Computed values

Crystal & Symmetry & Theory & Result \\
\hline
triclinic C12H18O2 & P-1, triclinic & r2SCAN+rVV10 & electron mass (at 4° from b) 2.1 m_e; electron mass (at 14° from the normal to the bc plane) 14 m_e; electron mass (at 14° from the normal to the ab plane) 36 m_e \\
trigonal Cd2Mg2SSe3 & P3m1, trigonal & r²SCAN & volume 27 Å³/atom \\